Calculated properties

formula & space group & system & method & remark & result \\
\hline
MnP-type RhSb & - & - & r²SCAN & - & mean Bader charge on rhodium atoms -0.47 e; mean Bader charge on antimony atoms 0.47 e \\
W8Fe & I4/mmm & - & r²SCAN & - & g(E$_F$) 0.33 per eV per atom \\
Mg1 Mo3 S4 & No. 2 & - & r²SCAN & - & energy above the ground-state hull 0.0 meV/atom; cohesive energy 4.79 eV per atom; volumetric mass density 5.15 g/cm3 \\
ordered Mg$_{0.25}$Hg$_{0.75}$S$_{0.25}$Se$_{0.5}$Te$_{0.25}$ & No. 8 & +1.2% equibiaxial strain in (100) & r²SCAN & - & lattice parameter along the a axis 8.693 Å; unit cell dimension b 8.813 Å; c-axis length 7.605 Å; volumetric mass density 6.625 g/cm3; nearest-neighbor distance averaged over all atoms 2.591 Å; shortest Te–neighbor distance in the first coordination shell 2.801 Å \\
barium tetratitanate & No. 59 & potassium substituting for barium (K$_{\mathrm{Ba}}$), at the chemical potential limit most favorable to the defect & r2SCAN with HSE06 band edges & - & formation energy at the VBM for charge state -1 2.33 eV \\
Ba6Ga5N & R-3c & (10-11) surface, ending in Ga over Ga, Ba, BaGa (out of Ba2Ga) and Ba & r²SCAN & - & work function Φ 2.52 eV \\
amorphous Zr$_{0.73}$Hf$_{0.27}$O$_{0.819}$N$_{0.787}$ & - & - & r2SCAN+rVV10 & a learned potential made the glass & mean Born effective charge of hafnium 4.83 e; mean Born effective charge of nitrogen -3.44 e; mean Born effective charge of oxygen -2.80 e; mean Born effective charge of zirconium 5.04 e \\
Bi2 Np1 Rb2 S6 & No. 12 & - & r2SCAN+rVV10 & - & occupation n_4p per Rb atom 6.0; occupied Rb 4p band centre relative to the VBM -10.81 eV; occupation n_6s per Bi atom 2.0; occupied Bi 6s band centre relative to the VBM -9.91 eV; occupation n_6p per Bi atom 2.1; occupation n_6d per Np atom 2.3 \\
Cu1 In3 Sn1 & No. 12 & - & r²SCAN & - & g(E$_F$) 0.36 per eV per atom \\
Cs1 S8 Ta4 & No. 166 & - & r2SCAN+rVV10 & - & mean Bader charge on cesium atoms 0.88 e; mean Bader charge on tantalum atoms 1.92 e; mean Bader charge on sulfur atoms -1.07 e \\
tetragonal tungsten bronze Ba$_3$Nb$_5$O$_{15}$ & - & neutral vacancy on the oxygen sublattice (V$_{\mathrm{O}}$), oxygen-rich environment, lattice site 2d at (x, y, z) = (0, 0.5, 0) & r²SCAN & - & formation enthalpy 5.36 eV \\
Ba2Pd4PtBi3 & P-4m2 & - & r2SCAN+rVV10 & - & absorption cross section per unit volume of a small sphere in water from 400 to 700 nm 25 μm²/μm³; absorption cross section per unit volume of a small sphere in water from 700 to 1350 nm 8.8 μm²/μm³ \\
Cu3 Mn1 Pd2 & No. 70 & - & r²SCAN & - & net magnetization 0.00 μ_B/atom \\
barium sulfate & No. 62 & (001)-oriented surface, O-terminated, with O and Ba beneath, from the bulk band edges & HSE06 & - & surface EA 0.00 eV \\
CsKO & R3m & - & r2SCAN+rVV10 & - & m$_h$* (ab plane) 3.8 m₀; hole mass parallel to the c-axis 17 m₀ \\
Mg1 N1 Zr3 & No. 47 & under 8 GPa pressure & PBEsol & - & average volume per atom 17.4 Å^3/atom \\